When tetragonal Fr2NpO4 in I4/mmm, tetragonal is calculated with r2SCAN, the electron mass (in the ab plane) is 1.6 m_e.